DFT results

r2SCAN+U predicts that ZnNiMnF6 (space group P-31c) has an electron density of states mass of 0.31 m_e, an effective density of conduction states at 300 K of 4.2e+18 per cm³, a distance to the next conduction band of its spin of 0.56 eV, a distance to the conduction bottom of the other spin of 0.37 eV, a hole mass of 4.6 m_e and a hole density of states mass of 4.8 m_e.

PET-MAD-S 1.6 (machine-learned potential) predicts that Tl2SnZn2Te4 (space group C2/m) (on the lattice of Cs2SnZn2Te4) has a lowest optical phonon at the zone centre (negative if imaginary) of 14.81 cm⁻¹.